DFT results

Formula	Space group	System	Functional	Remark	Result
Ni₃Mn₂WP₆O₂₄	P1	-	r²SCAN+U	-	E_form -2.11 eV atom⁻¹
Ni₂ZrP₂	I4/mmm	-1% biaxial strain in the (100) plane	DFT-LDA	-	calculated band gap Eg 0.00 eV
PtCo₃Sc₂	R-3m	neutral Sc vacancy, 24-atom cell	PBEsol+DMFT	-	maximum long-time d-shell magnetic moment in the paramagnetic phase 0.455 μB; maximum instantaneous local moment of a d shell 1.512 μB
CrTe₅	P2/m	-	r2SCAN meta-GGA	the magnetic order is undecided	site magnetic moment (max.) 3.06 μB; saturation magnetisation μ_0M_s 0.00 T; absolute value of the spin polarization at EF 0.00 %; energy gain of the FM state over the most stable alternative spin configuration -1 meV per magnetic atom